phosphammite ((NH4)2HPO4); r2SCAN+SOC; r2SCAN band gap with spin-orbit coupling: 5.64 eV
monoclinic C6H4Cl8N2P4 (space group P21/c, #14); r2SCAN+SOC; r2SCAN band gap with spin-orbit coupling: 3.50 eV
orthorhombic Sr2PtH6 (space group Cmce, #64); r2SCAN+SOC; r2SCAN band gap with spin-orbit coupling: 1.47 eV
rhombohedral Li2ZrI6 (space group R-3, #148); r2SCAN+SOC; r2SCAN band gap with spin-orbit coupling: 1.67 eV
KAgZnBr4 (space group P21/m); r2SCAN+SOC; r2SCAN band gap with spin-orbit coupling: 3.24 eV
monoclinic K6HBr3Cl2 (space group C2/m, #12); r2SCAN+SOC; r2SCAN band gap with spin-orbit coupling: 4.50 eV